Simulation summary

Ti4CrBi2 [I4/mcm]
functional: r2SCAN meta-GGA
principal EFG component V<sub>zz</sub> at the Ti site: 1.79 ×10²¹ V/m²
EFG asymmetry parameter η at the Ti site: 0.29
size of the Ti NMR quadrupolar coupling C<sub>Q</sub>: 10.7 MHz
highest pure quadrupole resonance frequency of titanium: 2.27 MHz
principal EFG component V<sub>zz</sub> at the Cr site: -2.44 ×10²¹ V/m²
EFG asymmetry parameter η at the Cr site: 0.00

NaCd<sub>2</sub>Zn<sub>2</sub>P<sub>3</sub> [R-3m]
functional: r2SCAN meta-GGA
principal EFG component V<sub>zz</sub> at the Na site: -0.195 ×10²¹ V/m²
EFG asymmetry parameter η at the Na site: 0.00
size of the Na NMR quadrupolar coupling C<sub>Q</sub>: 0.490 MHz
highest pure quadrupole resonance frequency of sodium: 0.245 MHz
principal EFG component V<sub>zz</sub> at the Cd site: -5.41 ×10²¹ V/m²
EFG asymmetry parameter η at the Cd site: 0.00

SrSO<sub>3</sub> [Pnma]
functional: r2SCAN meta-GGA
principal EFG component V<sub>zz</sub> at the Sr site: -3.39 ×10²¹ V/m²
EFG asymmetry parameter η at the Sr site: 0.14
size of the Sr NMR quadrupolar coupling C<sub>Q</sub>: 25.0 MHz
highest pure quadrupole resonance frequency of strontium: 4.16 MHz
principal EFG component V<sub>zz</sub> at the S site: -20.4 ×10²¹ V/m²
EFG asymmetry parameter η at the S site: 0.01

Cu<sub>7</sub>Ag [Pmmm]
functional: r2SCAN meta-GGA
principal EFG component V<sub>zz</sub> at the Ag site: 1.08 ×10²¹ V/m²
EFG asymmetry parameter η at the Ag site: 0.86

Cu<sub>2</sub>Au<sub>3</sub>In [Cmmm]
functional: r2SCAN meta-GGA
principal EFG component V<sub>zz</sub> at the In site: 3.89 ×10²¹ V/m²
EFG asymmetry parameter η at the In site: 0.34
size of the In NMR quadrupolar coupling C<sub>Q</sub>: 72.6 MHz
highest pure quadrupole resonance frequency of indium: 12.0 MHz

TiIrZn [P-3m1]
functional: r2SCAN meta-GGA
principal EFG component V<sub>zz</sub> at the Ti site: -0.54 ×10²¹ V/m²
EFG asymmetry parameter η at the Ti site: 0.00
size of the Ti NMR quadrupolar coupling C<sub>Q</sub>: 3.20 MHz
highest pure quadrupole resonance frequency of titanium: 0.686 MHz

AgAu7Ga2Sn2 [I4/mmm]
functional: r2SCAN meta-GGA
principal EFG component V<sub>zz</sub> at the Ga site: -11.3 ×10²¹ V/m²
EFG asymmetry parameter η at the Ga site: 0.00
size of the Ga NMR quadrupolar coupling C<sub>Q</sub>: 46.8 MHz
highest pure quadrupole resonance frequency of gallium: 23.4 MHz

KPuTeCl<sub>2</sub> [Cmcm]
functional: r²SCAN+rVV10
principal EFG component V<sub>zz</sub> at the K site: -1.23 ×10²¹ V/m²
EFG asymmetry parameter η at the K site: 0.47
size of the K NMR quadrupolar coupling C<sub>Q</sub>: 1.80 MHz
highest pure quadrupole resonance frequency of potassium: 0.930 MHz
principal EFG component V<sub>zz</sub> at the Te site: -6.21 ×10²¹ V/m²